KCsS (Pnma) | DFT-PBEsol | crystal density 3.35 g/cm3